- nickel zinc telluride Ni$_5$ZnTe (space group P4/mmm): r2SCAN meta-GGA E_above_hull 104 meV/atom, cohesive energy per atom 3.92 eV atom⁻¹, D(E$_F$) 0.38 per eV per atom, unrenormalised electronic heat capacity coefficient 6.30 mJ/(mol K²), volumetric mass density 8.91 g/cm3, formation energy with SOC -0.055 eV atom⁻¹
- ytterbium ruthenium rhodium silicide Yb$_2$Ru$_3$RhSi$_4$ (space group P$\bar{4}$m2): r2SCAN meta-GGA E_above_hull 3 meV/atom, cohesive energy per atom 5.64 eV atom⁻¹, D(E$_F$) 1.12 per eV per atom, unrenormalised electronic heat capacity coefficient 26.4 mJ/(mol K²), volumetric mass density 8.72 g/cm3, formation energy with SOC -0.951 eV atom⁻¹
- La-Ru compound La$_5$Ru$_3$ (space group P$\bar{1}$): r2SCAN meta-GGA E_above_hull 33 meV/atom, cohesive energy per atom 5.09 eV atom⁻¹, D(E$_F$) 0.75 per eV per atom, unrenormalised electronic heat capacity coefficient 14.08 mJ/(mol K²), volumetric mass density 7.69 g/cm3
- cobalt vanadium telluride Co$_2$VTe$_3$ (space group P2$_1$/m): r2SCAN+rVV10 E_above_hull 86 meV/atom, cohesive energy per atom 3.97 eV atom⁻¹, D(E$_F$) 0.29 per eV per atom, unrenormalised electronic heat capacity coefficient 4.14 mJ/(mol K²), volumetric mass density 6.77 g/cm3, formation energy with SOC -0.229 eV atom⁻¹
- Zr-Cu-Zn compound ZrCu$_3$Zn$_9$ (space group C2/m): r2SCAN meta-GGA E_above_hull 0.0 meV/atom, cohesive energy per atom 2.55 eV atom⁻¹, D(E$_F$) 0.29 per eV per atom, unrenormalised electronic heat capacity coefficient 9.0 mJ/(mol K²), volumetric mass density 8.00 g/cm3
- RhCu3Al6 (space group P3m1): r2SCAN meta-GGA E_above_hull 0.0 meV/atom, cohesive energy per atom 4.31 eV atom⁻¹, D(E$_F$) 0.16 per eV per atom, unrenormalised electronic heat capacity coefficient 3.8 mJ/(mol K²), volumetric mass density 5.11 g/cm3
- lanthanum manganese carbide La$_2$Mn$_2$C$_3$ (space group C2/m): r2SCAN meta-GGA E_above_hull 91 meV/atom, cohesive energy per atom 5.51 eV atom⁻¹, D(E$_F$) 0.44 per eV per atom, unrenormalised electronic heat capacity coefficient 7.21 mJ/(mol K²), volumetric mass density 6.87 g/cm3
- Nb-V-Al compound NbVAl (space group Imma): r2SCAN meta-GGA E_above_hull 107 meV/atom, cohesive energy per atom 5.15 eV atom⁻¹, D(E$_F$) 0.72 per eV per atom, unrenormalised electronic heat capacity coefficient 5.07 mJ/(mol K²), volumetric mass density 6.04 g/cm3
- europium tantalum nitride Eu$_2$TaN$_3$ (space group Cmc2$_1$): r2SCAN meta-GGA E_above_hull 0.0 meV/atom, cohesive energy per atom 5.88 eV atom⁻¹, D(E$_F$) 0.07 per eV per atom, unrenormalised electronic heat capacity coefficient 1.02 mJ/(mol K²), volumetric mass density 8.22 g/cm3, formation energy with SOC -1.432 eV atom⁻¹
- Pd-Cu-Sn compound Pd$_4$CuSn (space group C2/m): r2SCAN meta-GGA E_above_hull 45 meV/atom, cohesive energy per atom 4.26 eV atom⁻¹, D(E$_F$) 0.39 per eV per atom, unrenormalised electronic heat capacity coefficient 5.46 mJ/(mol K²), volumetric mass density 11.06 g/cm3, formation energy with SOC -0.325 eV atom⁻¹
- BaCa2Al2Ge2 (space group Immm): r2SCAN meta-GGA E_above_hull 11 meV/atom, cohesive energy per atom 3.61 eV atom⁻¹, D(E$_F$) 0.28 per eV per atom, unrenormalised electronic heat capacity coefficient 4.69 mJ/(mol K²), volumetric mass density 3.63 g/cm3
- La-Au-Al compound La$_2$Au$_7$Al$_3$ (space group P2/m): r2SCAN meta-GGA E_above_hull 58 meV/atom, cohesive energy per atom 4.23 eV atom⁻¹, D(E$_F$) 0.44 per eV per atom, unrenormalised electronic heat capacity coefficient 12.6 mJ/(mol K²), volumetric mass density 11.9 g/cm3, formation energy with SOC -0.701 eV atom⁻¹
- Nd-Mg compound NdMg (space group Pm$\bar{3}$m): r2SCAN meta-GGA E_above_hull 0.0 meV/atom, D(E$_F$) 1.08 per eV per atom, unrenormalised electronic heat capacity coefficient 5.08 mJ/(mol K²), volumetric mass density 4.74 g/cm3
- Sr-Zr-Pt-Ga compound SrZrPt$_2$Ga$_2$ (space group P$\bar{3}$m1): r2SCAN meta-GGA E_above_hull 6 meV/atom, cohesive energy per atom 5.08 eV atom⁻¹, D(E$_F$) 0.63 per eV per atom, unrenormalised electronic heat capacity coefficient 8.94 mJ/(mol K²), volumetric mass density 9.40 g/cm3, formation energy with SOC -0.987 eV atom⁻¹
- zirconium iron silicide Zr$_2$FeSi (space group Amm2): r2SCAN meta-GGA E_above_hull 136 meV/atom, cohesive energy per atom 5.70 eV atom⁻¹, D(E$_F$) 0.56 per eV per atom, unrenormalised electronic heat capacity coefficient 5.24 mJ/(mol K²), volumetric mass density 6.22 g/cm3
- Rh-Pd-Al compound RhPdAl$_2$ (space group P4/mmm): r2SCAN meta-GGA E_above_hull 55 meV/atom, cohesive energy per atom 5.17 eV atom⁻¹, D(E$_F$) 0.41 per eV per atom, unrenormalised electronic heat capacity coefficient 3.88 mJ/(mol K²), volumetric mass density 7.97 g/cm3
- hafnium zirconium copper germanide HfZrCu$_2$Ge$_4$ (space group P4mm): r2SCAN meta-GGA E_above_hull 0.0 meV/atom, cohesive energy per atom 4.88 eV atom⁻¹, D(E$_F$) 0.39 per eV per atom, unrenormalised electronic heat capacity coefficient 7.44 mJ/(mol K²), volumetric mass density 8.74 g/cm3, formation energy with SOC -0.461 eV atom⁻¹
- Sc-Co-Al compound Sc$_2$Co$_2$Al (space group Immm): r2SCAN meta-GGA E_above_hull 37 meV/atom, cohesive energy per atom 4.59 eV atom⁻¹, D(E$_F$) 0.57 per eV per atom, unrenormalised electronic heat capacity coefficient 6.80 mJ/(mol K²), volumetric mass density 4.91 g/cm3
- Cu2GeTe2 (space group C2/c): r2SCAN+rVV10 E_above_hull 133 meV/atom, cohesive energy per atom 3.43 eV atom⁻¹, D(E$_F$) 0.014 per eV per atom, unrenormalised electronic heat capacity coefficient 0.15 mJ/(mol K²), volumetric mass density 6.36 g/cm3, formation energy with SOC 0.046 eV atom⁻¹
- barium zinc indium germanide BaZnIn$_2$Ge (space group Imm2): r2SCAN meta-GGA E_above_hull 72 meV/atom, cohesive energy per atom 2.84 eV atom⁻¹, D(E$_F$) 0.24 per eV per atom, unrenormalised electronic heat capacity coefficient 2.80 mJ/(mol K²), volumetric mass density 6.42 g/cm3
- Sr2Au2Zn (space group Immm): r2SCAN meta-GGA E_above_hull 55 meV/atom, cohesive energy per atom 3.03 eV atom⁻¹, D(E$_F$) 0.35 per eV per atom, unrenormalised electronic heat capacity coefficient 4.20 mJ/(mol K²), volumetric mass density 8.04 g/cm3, formation energy with SOC -0.647 eV atom⁻¹
- Ti3Zn2 (space group I4/mmm): r2SCAN meta-GGA E_above_hull 3 meV/atom, cohesive energy per atom 3.61 eV atom⁻¹, D(E$_F$) 0.77 per eV per atom, unrenormalised electronic heat capacity coefficient 9.00 mJ/(mol K²), volumetric mass density 5.78 g/cm3
- Sc-Pt-Cu compound Sc$_5$PtCu$_4$ (space group P4/mmm): r2SCAN meta-GGA E_above_hull 20 meV/atom, cohesive energy per atom 4.62 eV atom⁻¹, D(E$_F$) 0.60 per eV per atom, unrenormalised electronic heat capacity coefficient 14.1 mJ/(mol K²), volumetric mass density 6.54 g/cm3, formation energy with SOC -0.478 eV atom⁻¹
- CuBa$_2$TlO$_5$ (Tl-1201): r2SCAN meta-GGA E_above_hull 67 meV/atom, cohesive energy per atom 4.40 eV atom⁻¹, D(E$_F$) 0.38 per eV per atom, unrenormalised electronic heat capacity coefficient 8.10 mJ/(mol K²), volumetric mass density 7.49 g/cm3, formation energy with SOC -1.695 eV atom⁻¹